[r2SCAN] GaInB3As5 (Cm): unit cell volume (20 atoms) = 355.6 Å³, volume per atom = 17.78 Å³
[r2SCAN] ThBe2C2 (P-3m1): unit cell volume = 60.30 Å³, number of formula units Z = 1, volume per atom = 12.06 Å³
[PET-OMAD-S (machine-learned potential)] Cs2PdS2 (Immm): unit cell volume (10 atoms) = 279.0 Å³
[PBEsol] SrLa2O4 (Fd-3m): unit cell volume = 1073 Å³, number of formula units Z = 8
[PBEsol] NbMoRuCo (Pmmm): unit cell volume (Z = 1) = 55.83 Å³
[r2SCAN] Zr4PtSi (P4/mcc): unit cell volume = 239.0 Å³, number of formula units Z = 2
[PET-OMAD-S (machine-learned potential)] Be2SnPbP4 (I-4): unit cell volume (Z = 2) = 319.3 Å³
[HSE06] ScSb (P6_3/mmc): unit cell volume (4 atoms) = 103.3 Å³, volume per atom = 25.82 Å³
[PBEsol] B2 AuMg (Pm-3m): unit cell volume = 34.53 Å³, number of formula units Z = 1, volume per atom = 17.26 Å³
[PBE+D3] MgAgAs-type ErPdSb: unit cell volume (Z = 4) = 272.0 Å³
[LDA] Y2Pt2In (Immm): unit cell volume (10 atoms) = 208.8 Å³
[r²SCAN+U] V2O2F3 (P-1): unit cell volume = 151.1 Å³, number of atoms in the cell = 14